{"compound": "Al3PS3", "space_group": "Pmn2_1, no. 31", "method": "HSE06 with spin-orbit coupling where it matters, averaged at 300 K, over all directions", "⟨m_h*⟩ (HSE06) [m_0]": 1.27}